When KBeB3N4 in P-6m2 is calculated with r2SCAN, the volume of the unit cell is 122.4 Å³ and the number of atoms in the cell is 9.

When In8As7Sb in R3 is calculated with PBEsol, the volume of the unit cell (hexagonal axes) is 1251 Å³, the number of atoms in the cell is 48 and the volume per atom is 26.07 Å³.

When tetragonal Ag1 In1 Se1 in P4/mmm is calculated with PBE, the volume of the unit cell (Z = 1) is 86.72 Å³.

We ran PBEsol on rock-salt CsCl in Fm-3m and found that its volume of the unit cell (Z = 4) is 327.1 Å³ and its volume per atom is 40.88 Å³.

We ran HSE06 on Cu2InGaW4O16 in C2 and found that its volume of the unit cell is 548.0 Å³, its number of atoms in the cell is 48 and its volume per atom is 11.42 Å³.

When trigonal In2 Rh3 Y1 in P3̄m1 is calculated with r2SCAN, the volume of the unit cell is 209.5 Å³, the number of formula units Z is 2 and the volume per atom is 17.46 Å³.

We ran r²SCAN+rVV10 on Zn2GaSbN4 in Pna21 and found that its volume of the unit cell is 395.2 Å³ and its number of atoms in the cell is 32.

We ran BEEF-vdW on Pd4Cu in Fmmm and found that its volume of the unit cell (20 atoms) is 302.1 Å³.

When monoclinic Cs1 Ga1 S3 in P2₁/c is calculated with r2SCAN, the volume of the unit cell (20 atoms) is 596.4 Å³.

When orthorhombic Nb1 O4 V1 in Cmmm is calculated with PBE, the volume of the unit cell (12 atoms) is 133.8 Å³.

When cubic H6 K2 Mn1 in Fm3̄m is calculated with r²SCAN+rVV10, the volume of the unit cell (Z = 4) is 524.0 Å³.

We ran r²SCAN+rVV10 on Zr2PSe2 in R-3m and found that its volume of the unit cell (hexagonal axes) is 336.0 Å³ and its number of formula units Z is 3.